First-principles data

## monoclinic magnesium nickel silicide (Mg3NiSi3) (C2/m)
DFT (r2SCAN) results
mean Bader basin volume (Mg): 6.2 Å³
mean Bader basin volume (Ni): 18.2 Å³
mean Bader basin volume (Si): 26.4 Å³

## melt-quenched amorphous ZnInSnOx (Zn:In:Sn = 38:33:29)
r2SCAN+rVV10 results
remark: a learned potential made the glass
density: 6.458 g/cm³
Young's modulus: 112.130 GPa
mean coordination of the cations: 5.181
mean bond length: 2.080 Å
formation energy: -1.703 eV/atom

## orthorhombic calcium ruthenium oxide (Ca2RuO4) (Cmce)
DFT (r2SCAN) results
states at the Fermi level per eV per atom of its element (Ca 3d): 0.020
states at the Fermi level per eV per atom of its element (Ru 4d): 0.85
states at the Fermi level per eV per atom of its element (O 2p): 0.084

## triclinic lanthanum yttrium oxide (La5Y11O24) (P1)
DFT (r2SCAN) results
electron density of states mass: 0.64 m_e
effective density of conduction states at 300 K: 1.3e+19 per cm³
distance to the next conduction band: 0.55 eV
hole mass: 5.4 m_e
hole density of states mass: 6.4 m_e
effective density of valence states at 300 K: 4.1e+20 per cm³

## tetragonal silver magnesium indium sulfide (AgMg2InS4) (I-42m), sulfur vacancy (V_S), growth conditions giving the lowest defect formation energy
r2SCAN with HSE06 band edges results
remark: further charges may be stable
formation energy with Fermi level in mid gap: 2.37 eV

## rhombohedral magnesium palladium oxide (MgPdO3) (R3c)
DFT (r2SCAN) results
highest polar longitudinal frequency: 654 cm-1

## RbK3Np2Se6 (C2/m)
hybrid DFT (HSE06) results
calculated least direct gap: 1.76 eV

## tetragonal Ni-Pd-Cu-Au compound Ni2Pd5Cu4Au (P4/mmm)
DFT (r2SCAN) results
density: 11.41 g/cm³
cohesive energy: 4.14 eV/atom

## monoclinic Rh-Cu compound Rh3Cu7 (C2/m)
DFT (r2SCAN) results
interband ε2 (0.5 eV): 105
interband ε2 (0.75 eV): 77
interband ε2 (1 eV): 55
interband ε2 (1.25 eV): 40
interband ε2 (1.5 eV): 31
interband ε2 (2 eV): 20

## monoclinic rhodium germanide (RhGe2) (C2/m)
DFT (r2SCAN) results
elastic constant (C44): 94.1 GPa
elastic constant (C55): 79.9 GPa
elastic constant (C66): 72.8 GPa
elastic constant (C15): -4.0 GPa
elastic constant (C25): 8.5 GPa
elastic constant (C35): 0.9 GPa

## antifluorite Mg2Ge (Fm-3m), promethium at the magnesium position (Pm_Mg), growth conditions giving the lowest defect formation energy
r2SCAN with HSE06 band edges results
formation energy with Fermi level at valence band top (charge +1): 0.80 eV
formation energy with Fermi level at valence band top (charge 0): 1.30 eV

## monoclinic Ti-Mn compound Ti5Mn4 (C2/m)
DFT (r2SCAN) results
volume: 14.4 Å³ per atom

## tetragonal Sr2ZnSe2F2 (P-4m2)
DFT (PBEsol) results
mean electron effective mass: 0.26 electron masses

## melt-quenched amorphous O-Si (33.3 at.% Si, balance O), fluorine interstitial defect (F_i), site-averaged, electron reservoir at the VBM and atomic reservoir of F2 molecules
hybrid DFT (HSE06) results
remark: this method failed its lab check; a learned potential made the glass; HSE06 spreads holes too much in silica
formation energy (charge -1): 2.35 eV

## Cu7Al3 (C2/m)
DFT (r2SCAN) results
nearest neighbours (Cu–Al): 2.51 Å
nearest neighbours (Cu–Cu): 2.54 Å

## Sc3InN(100) on top of silver selenate (001)
r2SCAN+rVV10 results
shortest distance across: 2.01 Å
interface dipole: -2.11 eV

## trigonal KNaTeO3·3H2O (P31c)
hybrid DFT (HSE06) results
calculated band gap: 5.46 eV

## MoPt2-type VPt2, biaxially strained by +2% in the (001) plane, cell otherwise fixed
hybrid DFT (HSE06) results
density of states within about 0.2 eV of the Fermi level: 0.519 states/eV per atom
mean Fermi velocity: 6.235 10⁵ m/s
energy relative to the unstrained cell: 22.34 meV/atom
mean in-plane stress, positive in tension: 11.86 GPa

## tetragonal LaPmO2Br2 (P4mm)
r2SCAN+rVV10 results
volume: 20.6 Å³ per atom

## BaCu2Sb3 (I4/mmm)
r2SCAN+rVV10 results
calculated band gap: 0.00 eV

## monoclinic strontium gold phosphide (Sr2AuP) (P21/m)
r2SCAN+rVV10 results
distance to the next valence band: 0.09 eV

## rhombohedral zinc chromium oxide (Zn3Cr3O8) (R-3m)
r2SCAN+U results
states at the Fermi level: 0.28 per eV per atom

## monoclinic barium tantalum oxide (BaTa2O6) (C2/m)
DFT (r2SCAN) results
quadrupole coupling size (Ta): 1053 MHz
highest NQR line (Ta): 205 MHz

## Cs2H2FBr3 (Fmm2)
G0W0+BSE results
binding energy of the lowest direct exciton: 0.855 eV
energy of the lowest bright exciton: 5.904 eV
refractive index at 589 nm with excitons: 1.640